* BaBS3 (space group Pnnm): HSE calculated smallest direct band-gap energy Eg,dir 3.59 eV
* Ga3YGe (space group P2_1/m): r²SCAN ρ 5.97 g cm⁻³, energy relative to competing phases 18 meV atom⁻¹, cohesive energy of the solid 3.76 eV atom⁻¹, electronic DOS g(EF) 0.24 per eV per atom
* Cu3PSe3S (space group Cm), (110) face, top layer half a layer of Cu, then Se, from the bulk band edges: HSE surface electron affinity (EA) 4.0 eV
* Al2MnSeS3 (space group P1): r²SCAN average on-site force constant of Mn 107 N/m, average on-site force constant of Al 198 N/m, average on-site force constant of Se 140 N/m, average on-site force constant of S 151 N/m
* cubic AlNdO3: r2SCAN shifted to the HSE06 gap (remark: 4f levels left out) n(0) 2.02, electronic dielectric constant 4.07, refractive index at 589 nm 2.05, Abbe no. 45, direct optical absorption onset E_onset at 1 μm⁻¹ 5.84 eV, calculated E_onset − Eg 1.51 eV
* 1L-PtO2/1L-MoSi2N4: r2SCAN+rVV10 with HSE06 band edges (remark: this method failed a lab check: barrier for holes) valence-band offset (MoSi2N4 minus PtO2) 2.25 eV
* Zr5N2 (space group C2/c): r²SCAN ΔEf -1.2 eV atom⁻¹
* Co4CsTe4 (space group C2/m): r²SCAN net magnetization 0.0 μB per atom
* ScInS3 (space group P21/m), at 300 K: r2SCAN+rVV10 cubic-to-harmonic force ratio in percent at classical thermal displacements 19, 4ph percentage of the scattering rate of heat-carrying modes 26, tunnelling contribution as a percentage of thermal conductivity 10
* TaSe2H (space group Cm): PET-MAD-S 1.6+D3(BJ) (machine-learned potential) bulk modulus B0 54 GPa
* BiAg5F8 (space group C2/m): r²SCAN (remark: without LO-TO splitting) top zone-centre optical mode 405 1/cm
* SnHgAg2Te2S2 (space group C2): r2SCAN+SOC (remark: The undoped crystal's own electrons and holes change the coefficient by 10 μV/K or more up to 10¹⁸ per cm³ at 300 K, up to 10¹⁹ at 600 K and up to 10²⁰ at 900 K, and the second set's often at heavier doping and lower temperature too. Those values, of which some even have their sign reversed, hang on the gap, and on giving electrons and holes the same relaxation time. r2SCAN usually makes a gap too narrow. HSE06 gives these bands a gap of 0.58 eV) undoped Seebeck coefficient at 300 K in the density-of-states scattering model -302 μV/K, undoped Seebeck coefficient at 600 K in the density-of-states scattering model -147 μV/K, undoped Seebeck coefficient at 900 K in the density-of-states scattering model -98 μV/K
* PtCa8N4 (space group F-43m): r²SCAN mean ε∞ 12.17
* LiC5H3O4N2·H2O (space group P1): r2SCAN and r2SCAN+rVV10 (remark: signs depend on the cell's orientation) electronic contribution to the electro-optic coefficient r22 0.73 pm/V, electronic contribution to the electro-optic coefficient r13 -0.37 pm/V, electronic contribution to the electro-optic coefficient r31 0.37 pm/V, electronic contribution to the electro-optic coefficient r33 -0.28 pm/V, electronic contribution to the electro-optic coefficient r23 -0.12 pm/V, electronic contribution to the electro-optic coefficient r21 0.11 pm/V
* C3H6N2O2S (space group P2_1/c): r2SCAN+rVV10 energy separation between the two highest valence bands 0.00 eV
* cubic antiperovskite SnSr3O, oxygen-on-tin antisite, under the most favorable growth conditions for the defect: r2SCAN+rVV10 with HSE06 band edges (remark: further charges may be stable) formation energy with the Fermi level at midgap 3.03 eV
* Pd2NiSi6 (space group P-3m1): r²SCAN cell volume per atom 15 Å^3/atom
* Pt5Ni6W (space group Immm): r²SCAN site-resolved magnetic moment (W) -0.14 Bohr magnetons
* InAl2AsP2 (space group P3m1): GGA-PBEsol calculated lowest direct band-gap energy E_dir 1.604 eV
* Ba3RuH6O (space group P4/mbm): Meep, on r2SCAN with the gap of HSE06 WGP extinction ratio at 193 nm 40.2 dB, optical transmission through the wire-grid polarizer (WGP) at 193 nm 26 %
* CuZrBa (space group P4/nmm): GGA-PBEsol frequency of the lowest Γ-point optical mode (negative values denote imaginary frequencies) 61.09 1/cm, phonon-limited in-plane resistivity ρab at 300 K 79.89 μΩ·cm, c-axis ρe-ph at 300 K 182.6 μΩ·cm, electron-phonon coupling constant λ 1.032, electronic mean free path ℓ at 300 K 1.646 nm
* NiCdF5 (space group C2/c): HSE calculated smallest direct band-gap energy Eg,dir 3.23 eV
* C6H5Cl3Se (space group P-1): r2SCAN+SOC SOC-induced valence-band spin splitting 0.00 meV, valence-band spin-splitting strength αv 0.00 eV Å, conduction band spin-splitting energy 0.00 meV, SOC-induced spin-splitting parameter α (conduction band) 0.00 eV Å
* GaRuMnV (space group P4mm): r²SCAN free-carrier plasma frequency 3.39 eV, rms electron group velocity at EF 3.09 ×10⁵ m/s, resistivity–mean free path product (ρλ) 16.2 ×10⁻¹⁶ Ω m², lowest free-carrier plasma energy 1.15 eV, largest intraband plasma frequency 4.07 eV, resistivity–mean free path product along the best axis 11.5 ×10⁻¹⁶ Ω m²